With PBEsol, we obtain for HfW$_2$NbO$_8$ (space group P2/m) a cell volume V of 139.3 Å³ and a number of atoms in the cell of 12. With PBEsol, we obtain for cubic Laves phase HfNi$_2$ a cell volume V of 319.6 Å³ and a number of formula units Z of 8. Calculations on ferruccite (sodium tetrafluoroborate) with r2SCAN+rVV10 yield a cell volume V of 270.5 Å³ and a number of formula units Z of 4. Calculations on CsRbScAgF$_6$ (space group R3) with SevenNet-l3i5 (machine-learned potential) yield a cell volume V (hexagonal axes, Z = 3) of 557.5 Å³. With r2SCAN, we obtain for calcium metagermanate perovskite (space group Pnma) a cell volume V (20 atoms) of 207.2 Å³ and a volume per atom of 10.36 Å³. Calculations on Y$_2$GeS (space group R$\bar{3}$m) with r2SCAN+SOC yield a cell volume V (hexagonal axes, Z = 3) of 283.5 Å³. Calculations on Ra$_2$SiO$_4$ (space group P$\bar{3}$m1) with r2SCAN yield a cell volume V (14 atoms) of 256.6 Å³ and a volume per atom of 18.33 Å³. With HSE06, we obtain for NaCd$_2$GaO$_4$ (space group I$\bar{4}$2m) a cell volume V (Z = 2) of 234.8 Å³. Calculations on Pb$_2$Sn$_2$SeS$_2$Te (space group Cm) with PBEsol yield a cell volume V of 434.2 Å³ and a number of formula units Z of 2. Calculations on Cd$_5$TeSe$_4$ (space group I$\bar{4}$m2) with r2SCAN+rVV10 yield a cell volume V of 591.2 Å³ and a number of formula units Z of 2. Calculations on Mg4Se2I3Br (space group Cm) with rVV10 yield a cell volume V of 560.0 Å³, a number of formula units Z of 2 and a volume per atom of 28.00 Å³. With PBEsol, we obtain for zinc blende cadmium telluride (space group F$\bar{4}$3m) a cell volume V of 273.8 Å³ and a number of formula units Z of 4.